BrCl3Fr6H2 (Cm), -1.5% biaxial strain in the (100) plane by PBEsol → lowest q = 0 optical phonon frequency ν_opt (minus sign if imaginary) 21.19 cm⁻¹, average electronic part of the relative permittivity 2.926, directionally averaged long-wavelength refractive index 1.711
InIr2Zn (Fm-3m) by r²SCAN → unscreened free-carrier plasma energy ħω_p 6.47 eV, lowest bulk plasmon energy 18.45 eV, solar energy absorption of an opaque layer 41 %, T_lum (film thickness 10 nm) 28 %, average imaginary part of the interband relative permittivity (800–2500 nm) 13
Ge4PdPt (Pnc2) by r²SCAN → L* (CIELAB colour) 78, redness (a*) 1, CIELAB b* -2, CIE 1976 a,b chroma 2
AlLa2Sn8 (P4/mmm) by r²SCAN → real relative permittivity (n² − k²) at 633 nm -19, Im(ε) at 633 nm 21
SbSn2Zr8 (C2/m) by r²SCAN → real relative permittivity (n² − k²) at 633 nm -0.88, Im(ε) at 633 nm 23
Ga2Ni9Sn (P4/mmm) by r²SCAN → imaginary dielectric function ε2 (interband only) at 3 eV 8.6, imaginary dielectric function ε2 (interband only) at 5 eV 7.7
Nb2Mo3 (R-3m) by PBEsol → lowest q = 0 optical phonon frequency ν_opt (minus sign if imaginary) 198.7 cm⁻¹
Rb2AgF6 (I4/mmm) by r²SCAN → conduction-band density-of-states effective mass 2.8 m₀, effective density of states in the conduction band at 300 K 1.2e+20 per cm³, ΔE to next CB (same spin) 0.31 eV, mh* 29 m₀, mdh* 13 m₀, valence-band effective DOS at 300 K 1.2e+21 per cm³
Al4Ga4S4Se3Te (P3m1) by r2SCAN+D3(BJ) → cell volume per atom 24 Å³ per atom
NiRhRuTi (Pmmm) by r²SCAN → plasma energy 5.72 eV, rms band velocity at the Fermi level 4.29 ×10⁵ m/s, ρλ 7.02 ×10⁻¹⁶ Ω m², min. plasma freq. 5.15 eV, Drude plasma energy (maximum over directions) 5.99 eV, ρ × λ (best axis) 6.11 ×10⁻¹⁶ Ω m²
Ti3Au (I4/mmm), on the lattice of Ti3Cu by PBEsol → density of electronic states g(E) within roughly 0.2 eV on either side of the Fermi level 1.308 states/eV per atom, orientationally averaged unscreened plasma frequency 4.042 eV, intraband plasma energy for polarisation parallel to the basal plane 4.470 eV, ωp ∥ c 3.006 eV, direction-averaged ρλ 8.983 10⁻¹⁶ Ω m², ρ0λ within the basal plane 7.682 10⁻¹⁶ Ω m²
LiNa2Sb (P63/mmc), 121Sb Mössbauer spectrum by r2SCAN+rVV10 → isomeric shift of Sb referred to InSb 1.60 mm/s, eQV_zz(Sb) -3.10 mm/s, principal EFG component Vzz at the Sb site 7.07 ×10²¹ V/m², electric field gradient asymmetry η at the antimony nucleus 0.00
Br6EuU (C2/c) by r2SCAN+rVV10 → magnetization M 0.3 Bohr magnetons per atom
Ba3LaO4 (C2/m) by r²SCAN → computed energy band gap 0.0 eV
LiPd (P-6m2) by r²SCAN → magnitude of CQ(Pd) 189 MHz, highest Pd NQR frequency 56.6 MHz
Ge2SSe (Pmc21), holes by HSE06 + SOC → S at carrier concentration 1e+18 cm⁻³ and T = 600 K 642 uV/K, S at carrier concentration 1e+19 cm⁻³ and T = 600 K 445 uV/K, S at carrier concentration 1e+20 cm⁻³ and T = 600 K 259 uV/K, S at carrier concentration 1e+21 cm⁻³ and T = 600 K 110 uV/K